DFT results

Calculations on tetragonal CdIn2GeN4 (space group I-42m, No. 121) with derived from HSE06 and from an estimate of the branch point (r2SCAN) yield an EBP − E_CBM (shifted) of 0.64 eV.
Calculations on Hg4InGa7O16 (space group Pmc21) with derived from HSE06 and from an estimate of the branch point (r2SCAN+rVV10) yield an EBP − E_CBM (shifted) of 0.06 eV.